First-principles data

Crystal & Symmetry & Method & Reflectance at 450 nm [%] & Reflectance at 550 nm [%] & Reflectance at 633 nm [%] & Reflectance at 650 nm [%] \\
\hline
Al₂IrBa & R3̄m, rhombohedral & r2SCAN meta-GGA & 43 & 47 & 55 & 55 \\
Sc4Mg3In & I4/mmm & r2SCAN meta-GGA & 53 & 55 & 55 & 56 \\